[PET-OMAD-S (machine-learned potential)] trigonal MoW₂ [P-3m1]: unit cell volume = 46.77 Å³, number of atoms in the cell = 3, volume per atom = 15.59 Å³
[rVV10] PdSe2 [C2/c]: unit cell volume (Z = 4) = 258.4 Å³, volume per atom = 21.54 Å³
[DFT (PBE)] monoclinic Co₂HfGeSi₄ [Pm]: conventional cell volume (8 atoms) = 118.8 Å³
[DFT (PBEsol)] rhombohedral SnGa₃Ca₃Ge₂H₃ [R3]: unit cell volume (hexagonal axes, 36 atoms) = 642.8 Å³, volume per atom = 17.86 Å³